DFT results

Compound, Symmetry, Method, Relative contribution of polar optical phonons to electron scattering in the pure crystal at 600 K [%], "Best-to-worst-axis S²σ ratio at 600 K from AMSET, at the electron concentration that maximizes the best-axis S²σ", "n-type PF_max at 600 K (AMSET, best axis) [μW/(cm K²)]", Electrical conductivity σ calculated with AMSET for 10¹⁹ cm⁻³ electron doping at 600 K [S/cm], Electron mobility at n = 10¹⁹ cm⁻³ and 600 K (AMSET) [cm²/(V s)]
stannite Cu2HgGeS4, I-42m, "AMSET without the carriers' screening of phonons (r2SCAN's bands fitted to HSE06's, with spin-orbit coupling)", 94, 1.1, 6.0, 193, 121